DFT results

Q: What does r2SCAN give for a disordered solid solution of Ga1.5Sc0.5O3 (C2/m)?
A: The formation enthalpy is -2.47 eV per atom.

Q: What does Boltzmann equation in r2SCAN give for BiSrO3 (P2_1/c)?
A: The fractional contribution of intermode tunnelling to κph at T = 300 K from the phonon Boltzmann equation in r2SCAN is 28.95 %, the lattice thermal conductivity anisotropy ratio κ_max/κ_min at 300 K (BTE, r2SCAN) is 1.09, the minimum principal component of κph(300 K) from the BTE at the r²SCAN level is 1.82 W/m-K, the average phonon broadening relative to mode frequency at 300 K from the BTE with the r2SCAN functional is 5.59 % and the Tr(κL)/3 at 300 K from DFT (r2SCAN) and the Boltzmann transport equation is 1.90 W/m-K.